With r2SCAN+U, we obtain for ZnNi2AsO6 (P1, #1) a mh* (11° from b*) of 4.8 m_e, an effective mass of holes at 12° to the c-axis of 5.2 m_e and an effective hole mass along a direction 5° from the a axis of 19 m_e. Calculations on Cs2TiSe3 (C2/m) with r2SCAN+rVV10 yield an effective hole mass along a direction 12° from the a axis of 2.9 m_e, a hole eff. mass (12° from ab-plane normal) of 7.8 m_e and a hole eff. mass (b direction) of 11 m_e.